Compound  Symmetry  System  Functional  Remark  E_surf [J/m^2]
PtSnO4(110)  I4_1md, No. 109  outermost layer 2 O, subsurface PtSn  r²SCAN  -  1.76
Sc5Ga2O2(101)  Imma, No. 74  -  r²SCAN  -  1.17
SrCaLaBiO6  Pc  (111) surface  r²SCAN  -  1.10
BaCu2Se2(11-20)  P-3m1, No. 164  8.3 Å slab  PBEsol+D3  doubtful: it includes the strain energy of another functional's geometry  0.50
SrScCuSeTe2  Cmcm  (110) surface, 11.9 Å film  optB86b-vdW  doubtful: it includes the strain energy of another functional's geometry  0.67
CuSe2O5  C2/c  (100) surface, ending in Se over 2 O  r2SCAN+rVV10  -  0.24
HgCd3In2As2S4(100)  P1, No. 1  -  r²SCAN  -  0.35
ScPo  P63/mmc  (10-12) surface  r²SCAN  -  0.62
TaW(311)  Fd-3m, No. 227  7.7 Å slab  r²SCAN  -  3.56
Al2SiTe(110)  I-42d, No. 122  6.3 Å slab  r²SCAN  -  0.77
Sr4AuGa  P4/mmm  (110) surface, 8.2 Å film  WC  doubtful: it includes the strain energy of another functional's geometry  0.65
MnFe6Sn(001)  Cmmm, No. 65  -  r²SCAN  -  1.61
CdSn2As2  R-3m  (0001) surface  r2SCAN+rVV10  -  0.51
HfMoGe(001)  Pnma, No. 62  8.3 Å slab  optB86b-vdW  doubtful: it includes the strain energy of another functional's geometry  2.41
W2Mo2Co  Cm  (010) surface, 4.7 Å film  r²SCAN  -  3.33
NaBiSe2(10-14)  R-3m, No. 166  -  r²SCAN  -  0.27